DFT results

## marcasite iridium dinitride
MACE-MPA-0 (machine-learned potential) results
cell volume V (Z = 2): 55.98 Å³
volume per atom: 9.329 Å³

## B20 PtAl (space group P213)
DFT-PBEsol results
cell volume V: 115.3 Å³
number of formula units Z: 4

## Nb6IrAl (space group Pm-3)
DFT-PBEsol results
cell volume V: 134.4 Å³
number of formula units Z: 1
volume per atom: 16.80 Å³

## cubic vanadium platinum silicide VPtSi (space group F$\bar{4}$3m)
DFT-PBEsol results
cell volume V: 191.0 Å³
number of formula units Z: 4

## monoclinic Mg$_{2}$GaAl$_{2}$ intermetallic (space group P2/m)
DFT (LDA) results
cell volume V (Z = 1): 89.80 Å³

## orthorhombic Ni$_{2}$Ag$_{3}$Sn$_{2}$ intermetallic (space group Pnma)
DFT-PBE results
cell volume V: 488.3 Å³
number of atoms in the cell: 28

## ScGaAl2S6 (space group R3m)
HSE06+D3 results
cell volume V (hexagonal axes, Z = 3): 585.9 Å³

## tetragonal potassium gold selenide KAuSe$_{2}$ (space group P4/mbm)
hybrid DFT (HSE06) results
cell volume V: 229.6 Å³
number of formula units Z: 2

## 4H-copper (space group P6$_{3}$/mmc)
DFT (LDA) results
cell volume V: 43.80 Å³
number of atoms in the cell: 4

## Ni2RhZn (space group Cmmm)
DFT (r2SCAN) results
cell volume V (Z = 2): 95.52 Å³

## monoclinic manganese hafnium oxide MnHfO$_{4}$ (space group P2/c)
r2SCAN+U results
cell volume V (Z = 2): 123.1 Å³

## BaFe2Ge2 (space group I4/mmm)
DFT (r2SCAN) results
cell volume V: 216.9 Å³
number of formula units Z: 2
volume per atom: 21.69 Å³

## InB3N3As (space group Pmm2)
PBE+D3(BJ) results
cell volume V (Z = 1): 148.3 Å³

## cubic potassium phosphide KP$_{6}$ (space group Pm$\bar{3}$m)
N12 results
cell volume V (7 atoms): 182.7 Å³
volume per atom: 26.10 Å³

## cubic perovskite calcium titanium trioxide
DFT (r2SCAN) results
cell volume V (Z = 1): 57.15 Å³

## rhombohedral Sr$_{3}$(BO$_{3}$)$_{2}$ (strontium orthoborate) (space group R$\bar{3}$c)
DFT (r2SCAN) results
cell volume V (hexagonal axes): 889.7 Å³
number of atoms in the cell: 66

## orthorhombic zinc lead oxide Zn$_{2}$PbO$_{4}$ (space group Cmmm)
MACE-MPA-0 (machine-learned potential) results
cell volume V (Z = 2): 183.4 Å³

## monoclinic scandium gallium nitride ScGaN$_{2}$ (space group C2/m)
DFT (LDA) results
cell volume V (24 atoms): 242.3 Å³

## tetragonal Sr$_{5}$Ge$_{3}$H (space group I4/mcm)
DFT (r2SCAN) results
cell volume V (36 atoms): 1037 Å³

## MAX-phase Ti$_{2}$AlN
DFT (r2SCAN) results
cell volume V (Z = 2): 104.8 Å³
volume per atom: 13.09 Å³

## trigonal TiNb$_{3}$C$_{2}$N$_{2}$ (space group P3m1)
DFT-PBE results
cell volume V: 176.7 Å³
number of formula units Z: 2

## orthorhombic cadmium zinc oxide CdZnO$_{2}$ (space group C222)
PET-MAD-S 1.6 (machine-learned potential) results
cell volume V: 331.2 Å³
number of formula units Z: 6
volume per atom: 13.80 Å³

## orthorhombic bismuth vanadium tetraoxide
DFT (r2SCAN) results
cell volume V (Z = 4): 319.2 Å³
volume per atom: 13.30 Å³

## GeSi2O6 (space group C2)
DFT (r2SCAN) results
cell volume V (Z = 2): 232.0 Å³